Within PET-MAD-S 1.6 (machine-learned potential), GaBaPO in P3m1 is found to have a lowest Γ-point phonon frequency excluding acoustic modes (imaginary reported as negative) of 92.83 cm^-1, a direction-averaged lattice contribution to the thermal conductivity at 300 K of 5.184 W m⁻¹ K⁻¹, a lattice contribution to the thermal conductivity normal to the c axis at 300 K of 5.480 W m⁻¹ K⁻¹, a lattice thermal conductivity κ_L along c at 300 K of 4.592 W m⁻¹ K⁻¹ and an average lattice thermal conductivity of the isotopically pure crystal at 300 K of 5.212 W m⁻¹ K⁻¹.
RuLaPN in P4/nmm was studied in r²SCAN, where its C_abs/V of a small sphere in water (400–700 nm) equals 9.8 μm²/μm³ and its C_abs/V of a small sphere in water (700–1350 nm) equals 7.6 μm²/μm³.
Within PBEsol, Rh6CuNiAl4 in I4/mmm is found to have a lowest Γ-point phonon frequency excluding acoustic modes (imaginary reported as negative) of 79.71 cm^-1.
Within r²SCAN, Ba5Bi3 in P63/mcm is found to have a V/N of 45.2 Å^3/atom.
Within r²SCAN, SnMoBa2As4 in P-1 is found to have an enthalpy of formation of -0.72 eV atom⁻¹.
Within HSE06, WMnZnO6 in P42nm is found to have a calculated E_g (direct) of 2.52 eV and a calculated electronic band gap E_g with SOC included of 2.52 eV.
Within LDA, Zn3Mg2SSe4 (100) in Imm2 (8.0 Å thick film) is found to have a surface electron affinity of 3.82 eV.
YNaK2Br6 in P21/c was studied in r2SCAN+rVV10 shifted to the HSE06 gap, where its long-wavelength refractive index equals 1.74, its high-frequency dielectric constant equals 3.03, its index of refraction n for 589 nm light equals 1.77, its Δn(λ → ∞) equals 0.005, its optical anisotropy Δn (589 nm) equals 0.006 and its V_d equals 33.